| crystal | space group | functional | remark | result |
|---|---|---|---|---|
| Zr2Fe3Ga | P63/mmc | WC | other calculations of this phase find no net moment | net magnetic moment 3.60 μB per formula unit |
| SrFePu2N4 | Cmcm | r²SCAN | - | total magnetic moment 0.00 μB per formula unit |
| PbFeZr2O6 | P4/mmm | SCAN | another spin order may be lower | total magnetic moment 4.0 μB per formula unit |
| CoNi2Pd2 | R3m | r²SCAN | another spin order may be lower | magnetic moment 4.15 μB per formula unit |
| Ac2NTe | P4/nmm | r²SCAN | - | net moment 0.00 μB/formula unit |
| KPbAlO4 | I-4 | GGA-PBE | - | net moment 0.00 μB/formula unit |
| Ti4Sb7Se17 | P1 | r2SCAN+D4 | - | magnetic moment 0.00 μB/formula unit |
| BaPdPb3 | I4mm | r²SCAN | - | total magnetic moment per formula unit 0.00 μB |
| barium gallate | P6322 | r²SCAN | - | total spin moment per formula unit 0.00 μB |
| CsLiBe2Cl6 | P1 | r2SCAN+rVV10 | - | magnetic moment per formula unit 0.00 μB |
| rubidium niobate | R3m | r²SCAN | - | total spin moment 0.00 μB per formula unit |
| UCuSb2 | P4/nmm | N12 | another spin order may be lower | magnetic moment per formula unit 2.43 μB |